Calculated properties

O2 Pb1 S1 Ti1 (No. 123) was studied in PBE, where its conventional cell volume (Z = 1) equals 78.52 Å³.
Al2 Lu1 O6 Y1 (No. 225) was studied in PBEsol, where its unit cell volume (Z = 4) equals 392.7 Å³ and its volume per atom equals 9.817 Å³.
Cd2MnReO6 (Fm-3m) was studied in CHGNet 0.3.0 (machine-learned potential), where its unit cell volume (Z = 4) equals 514.9 Å³.
Mn4 Si5 V2 (No. 72) was studied in r2SCAN, where its unit-cell volume (Z = 4) equals 537.7 Å³ and its volume per atom equals 12.22 Å³.
Rb2PdTe (Cmcm) was studied in HSE06, where its cell volume V equals 569.9 Å³, its number of atoms in the cell equals 16 and its volume per atom equals 35.62 Å³.
Si2GeSn (R3m) was studied in SevenNet-l3i5 (machine-learned potential), where its volume of the conventional unit cell (hexagonal axes) equals 297.5 Å³, its number of formula units Z equals 3 and its volume per atom equals 24.79 Å³.
Ag1 Nb2 (No. 129) was studied in r²SCAN+SOC, where its volume of the conventional unit cell (Z = 2) equals 106.8 Å³.
Within r2SCAN, C6 Ga3 V16 Zn5 (No. 187) is found to have a unit cell volume (Z = 1) of 369.9 Å³.
Within PBEsol, C1 N2 Nb2 Ta1 (No. 187) is found to have a volume of the unit cell of 65.02 Å³, a number of atoms in the cell of 6 and a volume per atom of 10.84 Å³.
Ni4TiSi3 (R3) was studied in SevenNet-0 (machine-learned potential) (remark: doubtful: it relaxed to a cell whose proportions differ from the given one's by over 8%), where its conventional cell volume (hexagonal axes) equals 282.6 Å³, its number of atoms in the cell equals 24 and its volume per atom equals 11.77 Å³.
Within PET-OMat-S (machine-learned potential), CuAu-I ordered GaInAs₂ is found to have a unit-cell volume (4 atoms) of 106.8 Å³.
Within BLYP, Ti5NbIr6 (Immm) is found to have a unit cell volume of 380.0 Å³, a number of atoms in the cell of 24 and a volume per atom of 15.83 Å³.
Within r2SCAN, Mg2 Se1 Te5 Zn4 (No. 156) is found to have a cell volume of 350.3 Å³ and a number of atoms in the cell of 12.
Within BEEF-vdW, pyrite-type RuS2 (Pa-3) is found to have a cell volume V of 183.1 Å³ and a number of atoms in the cell of 12.
C5 Nb3 Ta2 (No. 187) was studied in SevenNet-l3i5 (machine-learned potential), where its conventional cell volume equals 117.3 Å³, its number of atoms in the cell equals 10 and its volume per atom equals 11.73 Å³.
Within PBEsol, Al1 Ga5 Mg6 (No. 71) is found to have a unit cell volume of 443.4 Å³, a number of atoms in the cell of 24 and a volume per atom of 18.48 Å³.
Within PBE, titanium monosilicide (No. 225) is found to have a unit cell volume of 132.2 Å³ and a number of formula units Z of 4.
Ge9 Sn1 (No. 8) was studied in GFN1-xTB (tight binding), where its volume of the conventional unit cell (20 atoms) equals 499.9 Å³.
Within EAM (force field), FeCo7 (P-6m2) is found to have a volume of the conventional unit cell (8 atoms) of 89.27 Å³ and a volume per atom of 11.16 Å³.
Dy1 Pt2 Si1 (No. 62) was studied in PBE, where its unit cell volume (Z = 4) equals 282.7 Å³.
AlB2-type MgB2 (P6/mmm) was studied in LDA, where its cell volume (3 atoms) equals 27.65 Å³.
anti-ThCr2Si2-type Er₂BiO₂ was studied in PBEsol, where its cell volume (Z = 2) equals 199.3 Å³ and its volume per atom equals 19.93 Å³.
K2NiF4-type calcium orthogermanate (No. 139) was studied in HSE06, where its unit cell volume (Z = 2) equals 163.4 Å³.
Within PET-MAD-S 1.6 (machine-learned potential), Al1 B1 Li2 Se4 (No. 82) is found to have a volume of the conventional unit cell (Z = 2) of 330.1 Å³.
Ba1 Fe1 Si3 (No. 107) was studied in MACE-MPA-0 (machine-learned potential), where its unit-cell volume equals 186.7 Å³, its number of formula units Z equals 2 and its volume per atom equals 18.67 Å³.
Hf3 N4 Ta1 (No. 25) was studied in PBEsol, where its cell volume V equals 89.07 Å³ and its number of formula units Z equals 1.
Ni7 Zn3 (No. 12) was studied in MACE-MPA-0 (machine-learned potential), where its unit-cell volume equals 231.8 Å³ and its number of formula units Z equals 2.
Within rMS-RPBEl, Br6 Cd1 Rh1 Tl1 (No. 149) is found to have a volume of the conventional unit cell (Z = 1) of 321.8 Å³ and a volume per atom of 35.76 Å³.
Within r²SCANh, Mo3 Te4 Zn1 (No. 2) is found to have a volume of the unit cell of 397.6 Å³, a number of formula units Z of 2 and a volume per atom of 24.85 Å³.
InGa3AlP3As2 (C222) was studied in r2SCAN, where its unit-cell volume equals 891.1 Å³ and its number of atoms in the cell equals 40.
Within r²SCAN+D3(BJ), C2 N2 Te1 (No. 64) is found to have a unit-cell volume (Z = 8) of 861.3 Å³.
Within MS-PBEl, B2 Ca1 Co3 (No. 191) is found to have a cell volume V of 64.06 Å³ and a number of formula units Z of 1.